First-principles data

With r2SCAN+U, we obtain for CrNb3(PO4)6 (space group R3) a net magnetization of 0.1 Bohr magnetons per atom.
With DFT-HSE06, we obtain for YScGa2N4 (space group P2/m) a theoretical maximum bandgap in the neighbourhood of the Fermi energy of 2.544 eV and a theoretical energy gap between occupied and unoccupied states of 2.544 eV.
With DFT-r2SCAN, we obtain for SrZnSbF (space group P4/nmm) a Sr RMS displacement per axis at 298 K of 0.113 angstrom, a Zn RMS displacement per axis at 298 K of 0.132 angstrom, a Sb RMS displacement per axis at 298 K of 0.113 angstrom and a F RMS displacement per axis at 298 K of 0.118 angstrom.
Calculations on AgInGeTe4 (space group I-4) with r2SCAN+rVV10 yield an electron effective mass mn* (density of states) of 0.55 mₑ, a conduction-band effective DOS at 300 K of 1e+19 per cm³, an energy difference between the first and second conduction bands of 0.42 eV, an effective hole mass of 0.51 mₑ, a mh* (DOS) of 1.3 mₑ and an effective density of states for holes at T = 300 K of 3.9e+19 per cm³.
Calculations on Ag2PS3 (space group Imm2) with DFT-r2SCAN (remark: without LO-TO splitting) yield an ω_max(Γ) of 496 1/cm.
With DFT-r2SCAN, we obtain for CaLa3In2 (space group Pmma) a n(La 5d) per atom summed over filled states of 2.2, a band center ε_5d − EF of occupied La states of -1.24 eV, a n(La 4f) per atom summed over filled states of 0.1, a band center ε_4f − EF of occupied La states of -0.74 eV, a n(In 5s) per atom summed over filled states of 1.2 and a band center ε_5s − EF of occupied In states of -5.11 eV.
Calculations on calcium nitride (Ca3N2) (space group Pbcn) with DFT-r2SCAN yield an energy above hull (E_hull) of 32 meV/atom, a cohesion energy of 4.09 eV/atom and a mass density of 2.83 g/cm³. Experimentally, Ca3N2 (γ) has a density of 2.63 g/cm³ (X-ray).
Calculations on FrRb2Ag3P2 (space group R-3m) with r2SCAN+rVV10 yield a n(Rb 4p) per atom summed over filled states of 6.0, an occupied Rb 4p band centre relative to the VBM of -11.64 eV, a n(Ag 4d) per atom summed over filled states of 9.8, an occupied Ag 4d band centre relative to the VBM of -3.97 eV, a n(P 3p) per atom summed over filled states of 4.4 and an occupied P 3p band centre relative to the VBM of -1.35 eV.
With DFT-r2SCAN, we obtain for Sc4Ge2O (space group I4/mmm) an absolute value of the nuclear quadrupole coupling constant of oxygen of 2.49 MHz and a highest zero-field quadrupole resonance frequency of the O nuclei of 0.746 MHz.
With DFT-r2SCAN, we obtain for a (110)-oriented surface of NaNpO2(CO3) (space group Pmn21) (terminated by Na over O) an ESS − EV (filled surface states) of 0.44 eV, a depth of empty surface states below the conduction band minimum of 0.14 eV and a mean in-plane tensile surface stress of 0.3 N/m.
With r2SCAN+U, we obtain for dioptase (CuSiO3·H2O) a max. atomic-sphere spin moment ms of 0.74 μB.
Calculations on LaYSi (space group I4/mmm) with DFT-r2SCAN yield an absorptive part ε2 of the interband dielectric function averaged from 800 to 2500 nm of 20.
Calculations on ordered Y3Mg0.5Zn0.5 (space group I4/mmm) with DFT-r2SCAN yield an yttrium 4d density of states at the Fermi energy per eV per yttrium atom of 0.89 and a zinc 3d density of states at the Fermi energy per eV per zinc atom of 0.010.
With r2SCAN+SOC, we obtain for BaMgZn2 (space group Amm2) a N(E) within ~0.2 eV of EF of 0.612 states/eV per atom and an avg. Fermi velocity vF of 5.097 10⁵ m/s.
With DFT-r2SCAN, we obtain for NaNb13O33 (space group C2/m) a mean atoms-in-molecules (AIM) basin volume for Na of 10.7 Å³, a mean atoms-in-molecules (AIM) basin volume for Nb of 9.4 Å³ and a mean atoms-in-molecules (AIM) basin volume for O of 15.5 Å³.
Calculations on YBi2Cu2O4Se2 (space group I4/mmm) with DFT-r2SCAN yield a bare conduction-electron plasma energy Ep of 1.87 eV, a minimum Drude plasma frequency over polarization directions of 0.32 eV, a lowest plasmon excitation energy of 1.12 eV, an optical transparency window width ΔE above the plasmon of 0.84 eV, a total solar absorptance of an opaque surface of 72 % and a luminous transmittance of a 10 nm thick film of 68 %.
With DFT-r2SCAN, we obtain for Nb2InSn (space group Pmm2) a mass density of 8.49 g/cm³, a ΔE vs. competing phases of 131 meV/atom, a cohesion energy of 4.68 eV/atom and a total DOS at the Fermi energy of 0.58 per eV per atom.
Calculations on Mn3Fe (space group Cmmm) with DFT-r2SCAN yield a bare conduction-electron plasma energy Ep of 3.24 eV, a minimum Drude plasma frequency over polarization directions of 2.73 eV, a lowest plasmon excitation energy of 11.09 eV, a total solar absorptance of an opaque surface of 40 %, a luminous transmittance of a 10 nm thick film of 16 % and a hyperbolic bandwidth of 0.00 eV.
Calculations on a (10-10)-oriented surface of YbRhSn (space group P-62m) (terminated by Yb over Rh) with DFT-r2SCAN yield a surface energy of 1.3 J/m^2.
Calculations on TiGeO4 (space group Cmmm) (uniaxially strained by +1.5% along [001]) with DSH yield a theoretical Eg^dir of 3.683 eV.
Calculations on YMoN3 (space group P21/m) with DFT-r2SCAN yield a ΔEf of -1.1 eV/atom.
Calculations on Mg2Ga2SeS4 (space group P-3m1) with fully quasi-harmonic phonons in HSE06+D3 (with r2SCAN's k-mesh correction) yield a full-QHA orientation-averaged linear expansion coefficient αL at 300 K with the HSE06 hybrid functional of 10.0 ppm/°C.
Calculations on Sr3In2Sn3 (space group Cmcm) with DFT-r2SCAN yield an elastic modulus c44 of 22.4 GPa, an elastic modulus c55 of 16.1 GPa and an elastic modulus c66 of 8.8 GPa.
With DFT-r2SCAN, we obtain for La2CoGaC (space group P4/mmm) a mean atoms-in-molecules (AIM) basin volume for La of 23.0 Å³, a mean atoms-in-molecules (AIM) basin volume for Co of 17.6 Å³, a mean atoms-in-molecules (AIM) basin volume for Ga of 29.6 Å³ and a mean atoms-in-molecules (AIM) basin volume for C of 14.0 Å³.
Calculations on β-gallium(II) sulfide (at a temperature of 600 K) with r2SCAN+rVV10 yield an a-axis lattice thermal conductivity of 17 W m⁻¹ K⁻¹, a κph ∥ b of 17 W m⁻¹ K⁻¹ and a κph ∥ c of 1.1 W m⁻¹ K⁻¹.
Calculations on WMoSeS3 (space group P3m1) with r2SCAN+rVV10 yield a ratio of bulk modulus to shear modulus of 1.43, a longitudinal sound velocity vL of 4.06 km s⁻¹, a transverse speed of sound of 2.45 km s⁻¹, an average sound velocity of 2.71 km s⁻¹, a characteristic Debye temperature Θ of 303 K and a κL,min of 0.71 W m⁻¹ K⁻¹.
Calculations on La4NiIr2 (space group C2/m) with DFT-r2SCAN yield an elastic modulus c44 of 19.3 GPa, an elastic modulus c55 of 13.1 GPa, an elastic modulus c66 of 15.1 GPa, an elastic modulus c15 of -9.9 GPa, an elastic modulus c25 of -0.1 GPa and an elastic modulus c35 of -2.8 GPa.
With DFT-r2SCAN, we obtain for MgY2SiN4 (space group I-42m) a conduction-band effective mass of 0.31 mₑ.
With r2SCAN+rVV10, we obtain for UBr2Cl2 (space group C2/m) an avg. on-site spring constant k of U of 214 N/m, an avg. on-site spring constant k of Br of 66 N/m and an avg. on-site spring constant k of Cl of 76 N/m.
Calculations on LiMoO2(AsO4) (space group Pna21) with r2SCAN with spin–orbit coupling yield an energy separation of the spin-split valence bands of 0.00 meV and a spin splitting of the conduction band of 3 meV.
Calculations on BaPt6Al12 (space group R-3m) with DFT-r2SCAN yield a n(Ba 5p) per atom summed over filled states of 5.9, a band center ε_5p − EF of occupied Ba states of -14.17 eV, a n(Pt 5d) per atom summed over filled states of 9.0, a band center ε_5d − EF of occupied Pt states of -4.84 eV, a n(Al 3p) per atom summed over filled states of 2.2 and a band center ε_3p − EF of occupied Al states of -4.37 eV.
Calculations on suzukiite (BaVSi2O7) (at a temperature of 300 K) with r2SCAN+U yield an a-axis lattice thermal conductivity of 7.8 W m⁻¹ K⁻¹, a κph ∥ b of 3.5 W m⁻¹ K⁻¹ and a κph ∥ c of 7.8 W m⁻¹ K⁻¹.